Simulation summary

Within r2SCAN, SrCaAl$_{4}$ in F$\bar{4}$3m is found to have a net moment of 0.00 μB/formula unit. Within r2SCAN, SrPt$_{3}$Sb in I4mm is found to have a magnetic moment of 0.00 μB per formula unit. CdMn$_{2}$Cl$_{6}$ in C2/m was studied in r2SCAN+U+rVV10, where its magnetic moment equals 0.00 μB/formula unit. Nb$_{4}$Si$_{2}$S$_{8}$Cl$_{3}$F$_{3}$ in R3m was studied in vdW-DF3-opt2, where its M$_{tot}$ equals 0.00 μB per formula unit. Within PBE, MnP-type manganese arsenide in Pnma (remark: not the ground state) is found to have a total spin moment of 0.00 μB/formula unit. Within r2SCAN, LiNbMoO6 in R3 is found to have a net magnetic moment of 0.00 μB per formula unit. WTe$_{7}$S$_{16}$ in R$\bar{3}$m was studied in HSE06+D3, where its net magnetic moment equals 2.00 μB per formula unit. In2Sn in P-3m1 was studied in rev-vdW-DF2, where its total magnetic moment equals 0.00 μB per formula unit. Within r2SCAN, Li3GaP2 in Cmce is found to have a net moment m per formula unit of 0.00 μ_B. Within r2SCAN, Sc$_{2}$Ti$_{2}$C in P$\bar{3}$m1 (remark: the magnetic order is undecided) is found to have a magnetic moment of 0.00 μB per formula unit. Within HSE06, Sn$_{2}$OF$_{2}$ in C2/m is found to have a total spin moment per formula unit of 0.00 μB. LiCr$_{2}$Te$_{4}$ in C2/m was studied in PBE, where its total magnetic moment equals 5.40 μB per formula unit. Nb$_{3}$S$_{4}$ in Pnnm was studied in r2SCAN+rVV10, where its total spin moment equals 0.00 μB per formula unit. Ge3Te2S in P-3m1 was studied in r2SCAN+rVV10, where its total spin moment equals 0.00 μB/formula unit. Within SCAN, antifluorite potassium hexachlororhenate(IV) (remark: not the ground state) is found to have a total spin moment of 3.00 μB/formula unit. Within r2SCAN+rVV10, SbAs$_{3}$Te$_{6}$ in Cm is found to have a total magnetic moment per formula unit of 0.00 μB. Sr2GaWO6 in P2_1/c was studied in r2SCAN+U, where its total magnetic moment equals 1.0 μB per formula unit. ScAsS in P4/nmm was studied in PBE, where its net moment m per formula unit equals 0.00 μ_B. TiNbO$_{4}$ in I$\bar{4}$m2 was studied in PBEsol, where its total magnetic moment equals 0.56 μB per formula unit. Within HSE06, Sr$_{2}$Si$_{5}$N$_{8}$ in Pmn2$_{1}$ is found to have a net moment per formula unit of 0.00 μB. 2H-LiNbSe$_{2}$ was studied in r2SCAN, where its total magnetic moment per formula unit equals 0.00 μB. Within r2SCAN, Rb2NaRuF6 in Fm-3m is found to have a net magnetic moment of 0.00 μB/formula unit. Within r2SCAN+rVV10, PbSBr in C2/m is found to have a net magnetic moment of 0.00 μB per formula unit. Within r2SCAN, YbAuSi in P63/mmc is found to have a total magnetic moment of 0.47 μB/formula unit.